- cubic Dy2C3O9 (I213): DFT (r2SCAN) energy of formation -2.5 eV/atom
- monoclinic CuAuNa2Se2 (C2/m): DFT-PBEsol energy of formation -0.5 eV/atom
- tetragonal Fe5GeB2 (I4/mcm): DFT (r2SCAN) energy of formation -0.2 eV/atom
- cubic GaCdZr6 (Pm-3): TM energy of formation -0.2 eV/atom
- triclinic Sn2ZrHfSe8 (P-1): DFT (r2SCAN) (remark: doubtful: it includes the strain energy of another functional's geometry) energy of formation -0.9 eV/atom
- cubic NpK2SbO6 (Fm-3m): DFT (r2SCAN) energy of formation -2.4 eV/atom
- hexagonal AuLaGe (P-6m2): DFT (r2SCAN) energy of formation -0.9 eV/atom
- orthorhombic SnTa6Ti (Amm2): DFT (r2SCAN) energy of formation 0.0 eV/atom
- orthorhombic Ni3LaBa2O7 (Pmmm): DFT (r2SCAN) energy of formation -2.2 eV/atom
- Sc4Ir2Tl (R-3m): DFT-PBEsol energy of formation -0.7 eV/atom
- tetragonal HfRa2Se2S2 (I4/mmm): r2SCAN+rVV10 energy of formation -2.2 eV/atom
- Hf5Ir2In4 (Pbam): DFT (r2SCAN) energy of formation -0.6 eV/atom
- monoclinic Ag3Pb2BaO6 (C2/m): MACE-MPA-0 (machine-learned potential) energy of formation -1.0 eV/atom
- Ba2Co3N2 (Cmce): DFT (r2SCAN) energy of formation -0.4 eV/atom
- trigonal K3I2Br (P-3m1): r2SCAN+rVV10 energy of formation -1.8 eV/atom
- orthorhombic HfFeMnN3 (Imm2): DFT (r2SCAN) energy of formation -0.9 eV/atom
- CuAl0.875Ga0.125Se2 (I-42d), substitutionally disordered alloy: DFT (r2SCAN) energy of formation -0.7 eV/atom
- cubic Cs2PtF6 (caesium hexafluoroplatinate(IV)) (Fm-3m): DFT (r2SCAN) energy of formation -2.4 eV/atom
- cubic TlLa3 (Pm-3m): hybrid DFT (HSE06) energy of formation -0.3 eV/atom
- monoclinic InSb3Se6 (P21/m): r2SCAN+rVV10 energy of formation -0.4 eV/atom
- Ca2LaBiO6 (C2/m): r2SCAN+D3(BJ)-ATM energy of formation -2.6 eV/atom
- tetragonal scheelite lutetium orthoniobate: SCAN (remark: doubtful: it includes the strain energy of another functional's geometry) energy of formation -3.4 eV/atom
- Rb3PaSb3Se8 (R-3m): r2SCAN+rVV10 energy of formation -1.0 eV/atom
- Nb1.5Mo1.5B2 (P4/mbm), substitutionally disordered alloy: DFT (r2SCAN) energy of formation -0.6 eV/atom
- BaMnAs (P4/nmm): DFT (LDA) (remark: doubtful: it includes the strain energy of another functional's geometry) energy of formation -0.5 eV/atom
- monoclinic Ir2Rh3Mg (C2/m): DFT (r2SCAN) energy of formation -0.2 eV/atom
- tetragonal SnIn2Mg (P4/mmm): DFT (r2SCAN) energy of formation 0.0 eV/atom
- WCo2 (C2/m): DFT (r2SCAN) energy of formation 0.2 eV/atom
- orthorhombic GaCuGeP3 (Pnnm): r2SCAN+rVV10 energy of formation -0.2 eV/atom
- La8AsP3Sb4 (I4/mmm): DFT-PBEsol energy of formation -1.3 eV/atom
- monoclinic CuYCaTe3 (P21/m): r2SCAN+rVV10 energy of formation -1.3 eV/atom
- cubic Pt2HfMg (Fm-3m): hybrid DFT (HSE06) energy of formation -1.1 eV/atom